{"formula": "orthorhombic intermetallic La2Co2Cu", "sg": "Immm, orthorhombic", "xc": "r2SCAN", "states at the Fermi level per eV per atom of its element (La 5d)": 0.60, "states at the Fermi level per eV per atom of its element (La 4f)": 0.078, "states at the Fermi level per eV per atom of its element (Co 3d)": 0.44, "states at the Fermi level per eV per atom of its element (Cu 3d)": 0.060}
{"formula": "orthorhombic NbNiB (niobium nickel boride)", "sg": "Cmcm, orthorhombic", "xc": "r2SCAN", "resistivity rise at 300 K [% per K]": 0.39, "resistivity at 77 K [μΩ cm]": 3.6, "resistivity of 8nm wire along best of three axes at 300 K [μΩ cm]": 34, "current weighted mean free path at 300 K [nm]": 6.8, "Drude lifetime at 300 K [fs]": 15, "electronic thermal conductivity by Wiedemann Franz at 300 K [W/(m K)]": 26}
{"formula": "Cs2HgO2", "sg": "I4/mmm", "case": "(110) surface, ending in Cs2HgO2 over Cs2HgO2, from the bulk band edges", "xc": "HSE06", "surface electron affinity [eV]": 1.1}
{"formula": "trigonal V3Mo3Al2C4 (vanadium molybdenum aluminum carbide)", "sg": "P3m1, trigonal", "xc": "PBEsol", "density [g/cm³]": 6.516, "mean distance to the nearest neighbour [Å]": 2.160, "lattice constant a [Å]": 2.961, "lattice constant c [Å]": 18.22, "mean distance from the V site to its 3 nearest neighbours [Å]": 1.984}
{"formula": "trigonal K6OSeS", "sg": "P-3m1, trigonal", "case": "2:2 superlattice", "xc": "HSE06", "remark": "doubtful: it includes the strain energy of another functional's geometry", "energy of formation [eV per atom]": -1.1}
{"formula": "trigonal ordered SnS1.5Te0.5", "sg": "P3m1, trigonal", "xc": "r2SCAN+rVV10", "remark": "without LO-TO splitting", "top optical phonon [cm⁻¹]": 332}
{"formula": "monoclinic CsRbMoSeS2", "sg": "C2/m, monoclinic", "xc": "r2SCAN+rVV10", "nearest neighbours (Mo–S) [Å]": 2.24, "nearest neighbours (Mo–Se) [Å]": 2.37, "nearest neighbours (Rb–S) [Å]": 3.31, "nearest neighbours (Cs–S) [Å]": 3.56}
{"formula": "V3Co7", "sg": "C2/m", "case": "(100) surface, 6.2 Å film", "xc": "EV93", "remark": "doubtful", "computed band gap [eV]": 0.0}
{"formula": "PtSe2O5", "sg": "C2/c", "xc": "r2SCAN+rVV10 shifted to the HSE06 gap", "refractive index at long wavelengths": 2.13, "electronic permittivity": 4.54, "refractive index at 589 nm": 2.21, "birefringence at long wavelengths": 0.139, "birefringence at 589 nm": 0.180, "onset of direct absorption at 1 per μm [eV]": 3.07}
{"formula": "ZrTe3", "sg": "P21/m", "xc": "r2SCAN+D3(BJ)", "mean distance from Zr to its 8 nearest neighbours [Å]": 3.010}
{"formula": "In2GaAlTe4", "sg": "C2", "case": "holes", "xc": "r2SCAN+SOC", "remark": "The undoped crystal's own electrons and holes change the coefficient by 10 μV/K or more up to 10¹⁹ per cm³ at 600 K and up to 10²⁰ at 900 K, and the second set's often at heavier doping and lower temperature too. Those values, of which some even have their sign reversed, hang on the gap, and on giving electrons and holes the same relaxation time. r2SCAN usually makes a gap too narrow. HSE06 gives these bands a gap of 0.70 eV", "highest power factor over relaxation time (300 K) [×10¹⁰ W/(m K² s)]": 12, "highest power factor over relaxation time (600 K) [×10¹⁰ W/(m K² s)]": 29, "highest power factor over relaxation time (900 K) [×10¹⁰ W/(m K² s)]": 52}
{"formula": "cubic Y4Rh7As6 (yttrium rhodium arsenide)", "sg": "Im-3m, cubic", "xc": "r2SCAN", "colour CIELAB (L*)": 77, "colour CIELAB (a*)": -4, "colour CIELAB (b*)": 10, "colour CIELAB (C*)": 10}
{"formula": "monoclinic Hg3SeS", "sg": "P21/m, monoclinic", "xc": "r2SCAN+rVV10", "nearest neighbours (Hg–S) [Å]": 2.46, "nearest neighbours (Hg–Se) [Å]": 2.56, "nearest neighbours (Hg–Hg) [Å]": 3.01}
{"formula": "P6422 TaSi2(0001) on R-3m BaTiF6(11-20)", "xc": "r2SCAN+rVV10", "remark": "this method failed a lab check: work of separation", "work of separation [J/m²]": 0.67}
{"formula": "rhombohedral SrLaAsS", "sg": "R3m, rhombohedral", "xc": "r2SCAN+rVV10", "field gradient Vzz (Sr) [×10²¹ V/m²]": -0.31, "field gradient's asymmetry (Sr)": 0.00, "quadrupole coupling size (Sr) [MHz]": 2.26, "highest NQR line (Sr) [MHz]": 0.376, "field gradient Vzz (La) [×10²¹ V/m²]": 2.97, "field gradient's asymmetry (La)": 0.00}
{"formula": "orthorhombic Y5Zn2Se2 (yttrium zinc selenide)", "sg": "Cmce, orthorhombic", "xc": "r2SCAN", "resistivity times mean free path along worst axis [×10⁻¹⁶ Ω m²]": 42.6, "spin polarisation of current [%]": 28}
{"formula": "MgGa2SiN4", "sg": "I-42m", "case": "O on N's site, in the growth that favours it most", "xc": "r2SCAN with HSE06 band edges", "remark": "further charges may be stable", "formation energy with Fermi level at valence band top (charge +1) [eV]": -1.66, "formation energy with Fermi level at valence band top (charge -1) [eV]": 6.71}
{"formula": "SrNb2O6", "sg": "C2/m", "xc": "r2SCAN", "highest polar longitudinal frequency [cm-1]": 893}
{"formula": "rhombohedral K8At5Br3", "sg": "R-3m, rhombohedral", "case": "O_Br, in the growth environment that most promotes this defect", "xc": "r2SCAN+rVV10 with HSE06 band edges", "formation energy with Fermi level at valence band top (charge +1) [eV]": 0.89, "formation energy with Fermi level at valence band top (charge 0) [eV]": 1.70, "formation energy with Fermi level at valence band top (charge -1) [eV]": 3.42}
{"formula": "tetragonal ScCuSe2 (scandium copper selenide)", "sg": "P-421m, tetragonal", "case": "in the ScCuS2 lattice", "xc": "r2SCAN", "mean distance to the nearest neighbour [Å]": 2.467, "mean distance from the Se site to its 5 nearest neighbours [Å]": 2.534}
{"formula": "TaV2PtN", "sg": "P4/mmm", "xc": "r2SCAN", "colour CIELAB (L*)": 79, "colour CIELAB (a*)": -1, "colour CIELAB (b*)": 0.00, "colour CIELAB (C*)": 1}
{"formula": "tetragonal Mg7Mn5V4O16 (magnesium manganese vanadium oxide)", "sg": "P-4m2, tetragonal", "xc": "r2SCAN", "computed least direct gap [eV]": 1.68}
{"formula": "trigonal Cs2CoS2F", "sg": "P-3m1, trigonal", "xc": "WC", "mean electron mass [electron masses]": 1.00}
{"formula": "orthorhombic AlF3 (aluminum fluoride)", "sg": "Cmcm, orthorhombic", "xc": "r2SCAN", "highest phonon frequency [cm-1]": 797, "highest longitudinal phonon frequency at gamma [cm-1]": 797, "mean phonon frequency [cm-1]": 388, "Debye temperature of the mean phonon frequency [K]": 745, "widest phonon gap [cm-1]": 0, "zero point energy [meV/atom]": 72.2}